Formula	Symmetry	System	Theory	Result
trigonal GaAlBAs₃	P3m1	-	PET-OMat-S (machine-learned potential)	lowest zone-centre optic mode frequency (negative when imaginary) 58.74 cm-1; lattice thermal conductivity (κ_xx + κ_yy + κ_zz)/3 at 300 K 20.09 W m-1 K-1; κ_ph(300 K) perpendicular to the c axis 21.53 W m-1 K-1; c-axis phonon thermal conductivity κ_ph at T = 300 K 17.21 W m-1 K-1; average κ_L at 300 K (isotopically pure) 20.36 W m-1 K-1
MoS₂ (molybdenum disulphide)	-	free-standing 2D crystal, ε_biax = +2.4% in plane	DFT-PBE	lowest zone-centre optic mode frequency (negative when imaginary) 268.3 cm-1
monoclinic TiTaAl₂	C2/m	-	MACE-MPA-0 (machine-learned potential)	lowest zone-centre optic mode frequency (negative when imaginary) 80.92 cm-1
tetragonal RuCuAl₂	P4/mmm	-	PET-OMat-S (machine-learned potential)	lowest zone-centre optic mode frequency (negative when imaginary) 141.4 cm-1
rhombohedral NaAsCO	R3m	-	SevenNet-l3i5 (machine-learned potential)	lowest zone-centre optic mode frequency (negative when imaginary) 30.71 cm-1
tetragonal ZrNbCN	I4₁md	-	PET-OMat-S (machine-learned potential)	lowest zone-centre optic mode frequency (negative when imaginary) 132.2 cm-1
tetragonal In₂AlP₂As	I4̄m2	-	DFT-PBEsol	lowest zone-centre optic mode frequency (negative when imaginary) 55.35 cm-1; lattice thermal conductivity (κ_xx + κ_yy + κ_zz)/3 at 300 K 18.12 W m-1 K-1; κ_ph(300 K) perpendicular to the c axis 21.53 W m-1 K-1; average κ_L at 300 K (isotopically pure) 18.14 W m-1 K-1
hexagonal Na₆PBi	P6̄m2	+1.5% (0001) biaxial strain	PET-OMAD-S (machine-learned potential)	lowest zone-centre optic mode frequency (negative when imaginary) 53.50 cm-1